Computed values

Calculations on BiAlBr6 (bismuth aluminum bromide) (No. 2) with r2SCAN+rVV10 yield a bismuth 6s occupation number per atom of 2.0, a mean energy of the filled bismuth 6s states measured from the valence band edge of -9.49 eV, a bismuth 6p occupation number per atom of 2.0, an aluminum 3p occupation number per atom of 1.6, a bromine 4p occupation number per atom of 5.3 and a mean energy of the filled bromine 4p states measured from the valence band edge of -1.53 eV.
Calculations on CuAuTe2Se2 (No. 13) with r²SCAN yield a Cu 3d partial density of states at the Fermi level per eV per Cu atom of 0.022, an Au 5d partial density of states at the Fermi level per eV per Au atom of 0.020, a Te 5s partial density of states at the Fermi level per eV per Te atom of 0.002, a Te 5p partial density of states at the Fermi level per eV per Te atom of 0.033 and a Se 4p partial density of states at the Fermi level per eV per Se atom of 0.035.
With r²SCAN, we obtain for the (100) surface of MgCdSSe (Pmn21) (10.4 Å film) an E_vac − E_VBM of 6.3 eV.
With r2SCAN with spin–orbit coupling, we obtain for Ba2Zn2Bi2O (barium zinc bismuth oxide) (No. 194) (remark: The undoped crystal's own electrons and holes change the coefficient by 10 μV/K or more up to 10¹⁸ per cm³ at 300 K, up to 10¹⁹ at 600 K and up to 10²⁰ at 900 K, and the second set's often at heavier doping and lower temperature too. Those values, of which some even have their sign reversed, hang on the gap, and on giving electrons and holes the same relaxation time. r2SCAN can close a real gap) an intrinsic carrier density at room temperature of 3e+17 cm^-3, an intrinsic carrier density at 600 K of 2.9e+18 cm^-3 and an intrinsic carrier density at 900 K of 1.1e+19 cm^-3.
Calculations on Ba5Nb2O9(O2) (No. 15) with HSE06 yield a high-frequency relative permittivity of 3.83, a refr. index of 1.96, an optical anisotropy Δn of 0.036, a sub-bandgap reflectance of 0.105 and an electronic contribution to the polarizability of 33.8 Å³ per formula unit.
Calculations on ψ-Au3In2(10-11) (outermost layer Au, subsurface AuIn2) with r²SCAN yield a surface relaxation Δz of the outer Au atoms (relative to the slab center, outward positive) of -0.35 Å.
With r²SCAN, we obtain for the La-Ni-Ag compound La3Ni7Ag2 (No. 166) a Re εr at 633 nm wavelength of -2.5 and an imaginary dielectric function ε2(633 nm) of 22.
With r2SCAN+rVV10, we obtain for CaY2S4 (Fd-3m) an average on-site force constant of Ca of 95 N/m, an average on-site force constant of Y of 138 N/m and an average on-site force constant of S of 106 N/m.